DFT results

| formula | symmetry | method | result |
|---|---|---|---|
| breithauptite (nickel antimonide) | - | SevenNet-0 (machine-learned potential) | cell volume V 70.17 Å³; number of formula units Z 2 |
| monoclinic GeSi₂As₃ | #12 | rev-vdW-DF2 | conventional cell volume (24 atoms) 556.3 Å³ |
| rhombohedral PZT 50/50 | #160 | r2SCAN meta-GGA | unit cell volume (hexagonal axes, 30 atoms) 405.7 Å³ |
| cubic Li₃TaS₄ | #215 | DFT (PBEsol) | volume of the unit cell 218.2 Å³; number of atoms in the cell 8 |
| MgAl2Te4 | I-4 | r2SCAN meta-GGA | volume of the conventional unit cell (Z = 2) 460.9 Å³; volume per atom 32.92 Å³ |
| cubic Ni₆Pd₂N | #225 | r2SCAN meta-GGA | unit cell volume (36 atoms) 399.6 Å³; volume per atom 11.10 Å³ |
| orthorhombic CsSnPS₄ | #62 | r²SCAN+rVV10 | unit cell volume (Z = 4) 756.3 Å³ |
| orthorhombic manganese phosphide | #63 | SCAN+rVV10 | unit cell volume 89.41 Å³; number of formula units Z 4 |
| trigonal Nb₃WAl₂B₂ | #156 | DFT-LDA | conventional cell volume (8 atoms) 114.3 Å³ |
| rhombohedral Li₂TaNbO₆ | #146 | PET-OMAD-S (machine-learned potential) | unit-cell volume (hexagonal axes) 315.0 Å³; number of formula units Z 3 |
| cubic PdGa | #221 | DFT (PBEsol) | volume of the unit cell 28.74 Å³; number of atoms in the cell 2 |
| RuIrCu | P4/nmm | DFT (PBEsol) | volume of the unit cell 77.99 Å³; number of formula units Z 2 |
| NaP3O8 | C2/m | r2SCAN meta-GGA | unit cell volume (24 atoms) 265.0 Å³ |
| orthorhombic Sr₃In₂P₄ | #58 | r2SCAN meta-GGA | unit-cell volume 487.4 Å³; number of atoms in the cell 18 |
| CuY2ScN | P4/mmm | vdW-DF2 | volume of the unit cell (Z = 1) 104.3 Å³; volume per atom 20.86 Å³ |
| trigonal Hf₃Pt₂SSe₉ | #156 | vdW-DF2 | unit-cell volume (Z = 1) 399.2 Å³ |
| 1T-MnS2 | P-3m1 | r2SCAN meta-GGA | conventional cell volume 58.44 Å³; number of formula units Z 1 |
| trigonal Ca₃Fe₂PbO₉ | #164 | DFT (PBEsol) | volume of the unit cell 186.5 Å³; number of atoms in the cell 15 |
| orthorhombic CsGaOSe | #25 | DFT (PBE) | conventional cell volume 106.7 Å³; number of atoms in the cell 4; volume per atom 26.68 Å³ |
| trigonal LiTbRh₂P₂ | #164 | r2SCAN meta-GGA | cell volume 90.78 Å³; number of atoms in the cell 6 |
| cubic CuInAl | #216 | SevenNet-0 (machine-learned potential) | unit cell volume 226.9 Å³; number of formula units Z 4 |
| zinc-blende gallium nitride | - | r2SCAN meta-GGA | cell volume V 90.96 Å³; number of formula units Z 4; volume per atom 11.37 Å³ |
| rhombohedral YPo | #166 | DFT (PBEsol) | unit-cell volume (hexagonal axes) 183.4 Å³; number of formula units Z 3 |
| orthorhombic BaU₄Pt₅ | #63 | r2SCAN meta-GGA | unit-cell volume 975.6 Å³; number of atoms in the cell 40 |
| hexagonal Zr₃Ti₂Si₃ | #193 | RPBE | unit cell volume (Z = 2) 287.3 Å³ |
| tetragonal Ta₂NbW₃ | #123 | r2SCAN meta-GGA | cell volume V (6 atoms) 100.8 Å³ |
| rhombohedral C₂Si₃ | #160 | HSE06 hybrid DFT | cell volume V (hexagonal axes) 351.1 Å³; number of atoms in the cell 30 |
| hexagonal MgFe₆P₄ | #187 | r2SCAN meta-GGA | cell volume V 133.2 Å³; number of atoms in the cell 11 |
| alpha-Ga₄GeO₈ | - | r²SCAN+rVV10 | unit cell volume (26 atoms) 279.7 Å³ |
| tetragonal LaNiSb₂ | #129 | r2SCAN meta-GGA | cell volume 197.2 Å³; number of formula units Z 2 |
| trigonal B₃Sb₂As | #156 | rSCAN | volume of the unit cell 99.35 Å³; number of atoms in the cell 6 |
| tetragonal BaZrN₂ | #129 | r²SCAN+rVV10 | unit cell volume 144.8 Å³; number of formula units Z 2; volume per atom 18.10 Å³ |